According to r2SCAN+rVV10, ZnIn₅Te₈ (C2, No. 5) has a bulk modulus of 22 GPa.
According to r2SCAN, Sc₄GaN₃ (P6₃/mmc, No. 194) has a bulk modulus of 151 GPa.
At the r2SCAN level, Y₂Ir₅P₂ (R3̄m, No. 166) shows a bulk modulus of 215 GPa.
According to r2SCAN, CsPaTeO₆ (Imma, No. 74) has a bulk modulus of 96 GPa.
According to r2SCAN, BaWO₃F₂ (P2₁, No. 4) has a bulk modulus of 47 GPa.
According to r2SCAN+U, Zn₂BeFeSi₂O₈ (R3, No. 146) has a bulk modulus of 134 GPa.
At the r2SCAN level, Ba3YPtRuO9 (C2/m) shows a bulk modulus of 119 GPa.
According to r2SCAN, AuPbAs (P2₁3, No. 198) has a bulk modulus of 73 GPa.
At the PET-OMAD-S (machine-learned potential) level, GaAlAsBi (P3m1, No. 156) shows a bulk modulus of 49 GPa.
At the PET-OMat-S (machine-learned potential) level, MgHfIrAl (F-43m) shows a bulk modulus of 148 GPa.
According to r2SCAN, BaCaPtSi₃ (Fmmm, No. 69) has a bulk modulus of 72 GPa.
At the r2SCAN level, Zr₇S₁₂ (P1̄, No. 2) shows a bulk modulus of 57 GPa.